Ta₂MoCN₂ (Ama2, no. 40) was studied in hybrid DFT (HSE06), where its volume of the unit cell equals 267.8 Å³ and its number of atoms in the cell equals 24.

ScGaAl2N4 (C2/m) was studied in SevenNet-0 (machine-learned potential), where its volume of the unit cell equals 151.4 Å³, its number of formula units Z equals 2 and its volume per atom equals 9.461 Å³.

Within r2SCAN+rVV10, 2H-CdI2 (P-3m1) is found to have a volume of the unit cell (Z = 1) of 108.1 Å³.

ScPt2Ge (P63/mmc) was studied in DFT (r2SCAN), where its volume of the unit cell (8 atoms) equals 136.2 Å³.

Ca₂InBiSb (P2₁/m, no. 11) was studied in r2SCAN+rVV10, where its volume of the unit cell equals 306.4 Å³ and its number of formula units Z equals 2.

Within DFT-PBE, chalcopyrite CuGaSe₂ is found to have a volume of the unit cell of 363.2 Å³ and a number of formula units Z of 4.

KLuSe2 (P-3m1) was studied in DFT (r2SCAN), where its volume of the unit cell (Z = 1) equals 112.9 Å³.

SrSnO3 (R-3) was studied in HSEsol+SOC, where its volume of the unit cell (hexagonal axes) equals 428.6 Å³ and its number of atoms in the cell equals 30.

Within r2SCAN+U, Li6CuB4O10 (P1) is found to have a volume of the unit cell of 194.0 Å³ and a number of formula units Z of 1.

HfZrSi₂C₄ (P3m1, no. 156) was studied in DFT (r2SCAN), where its volume of the unit cell equals 105.7 Å³, its number of formula units Z equals 1 and its volume per atom equals 13.22 Å³.

Within PET-OMat-S (machine-learned potential), Re₃Cr₂ (P4/mmm, no. 123) is found to have a volume of the unit cell (10 atoms) of 137.0 Å³.

Within r2SCAN+rVV10, InSb-IV (Cmcm, no. 63) is found to have a volume of the unit cell (Z = 12) of 670.3 Å³.

SrRu₂Ge₂ (I4/mmm, no. 139) was studied in MACE-MPA-0 (machine-learned potential), where its volume of the unit cell equals 201.1 Å³ and its number of formula units Z equals 2.

Sr₃Al (P4/mmm, no. 123) was studied in PET-OMAD-S (machine-learned potential), where its volume of the unit cell (4 atoms) equals 161.2 Å³.

SrCa₃O₄ (Pm3̄m, no. 221) was studied in DFT-PBEsol, where its volume of the unit cell equals 115.6 Å³ and its number of formula units Z equals 1.

Zr₂Pt₂GeSi (R3m, no. 160) was studied in hybrid DFT (HSE06), where its volume of the unit cell (hexagonal axes, 18 atoms) equals 343.7 Å³.

ZrSiS (P4/nmm, no. 129) was studied in PBEsol, at 300 K with vibrations, on the crystal relaxed again in that, where its volume of the unit cell equals 100.4 Å³ and its number of atoms in the cell equals 6.

TmPtScO₅ (Cm, no. 8) was studied in DFT (r2SCAN), where its volume of the unit cell (Z = 16) equals 1518 Å³.

Pb₃S₂Se (Cmmm, no. 65) was studied in DFT-PBE (remark: doubtful: the cells may differ in a second way, such as a distortion that only some of them made, so their differences needn't come from the stated change), where its volume of the unit cell equals 674.7 Å³ and its number of formula units Z equals 4.

Within DFT (r2SCAN), YbCuSi (P6₃/mmc, no. 194) is found to have a volume of the unit cell (6 atoms) of 111.6 Å³.

TeS (P1, no. 1) was studied in DFT (r2SCAN) (remark: doubtful: it relaxed to a cell whose proportions differ from the given one's by over 8%), where its volume of the unit cell equals 184.6 Å³ and its number of atoms in the cell equals 6.

Li₂UAt₆ (P3̄1m, no. 162) was studied in r2SCAN+rVV10, where its volume of the unit cell equals 350.0 Å³ and its number of atoms in the cell equals 9.

Cu₄Mg₃TeO₈ (R3̄m, no. 166) was studied in hybrid DFT (HSE06), where its volume of the unit cell (hexagonal axes, Z = 3) equals 569.3 Å³.

Within rVV10, Al₂S₂Se (C2/m, no. 12) is found to have a volume of the unit cell (Z = 4) of 441.5 Å³.